Simulation summary

We ran DFT-r2SCAN on SrLa2O4 (Pnma) and found that its ε∞ is 4.17, its ionic dielectric constant is 24.7, its refractive index n is 2.04, its linear birefringence is 0.040, its R (below Eg) is 0.117 and its electronic polarisability is 14.3 Å³ per formula unit.